Within PBEsol, yttrium chloride (space group P6_3/m, No. 176) is found to have a conventional cell volume (8 atoms) of 184.0 Å³.
magnesium aluminate (space group R3m, No. 160) was studied in r2SCAN, where its conventional cell volume (hexagonal axes, 21 atoms) equals 204.1 Å³.
bct tin (space group I4/mmm, No. 139) was studied in LDA, where its conventional cell volume equals 51.20 Å³ and its number of atoms in the cell equals 2.
Within PBE, AlGaPAs (space group R3m, No. 160) is found to have a conventional cell volume (hexagonal axes) of 266.4 Å³ and a number of formula units Z of 3.